Computed values

* Ca3Cr2Si3O12 in Ia-3d: revPBE local spin moment on Cr 2.43 μ_B
* Cr2(SO4)3 in R-3: vdW-DF-cx local spin moment on Cr 2.37 μ_B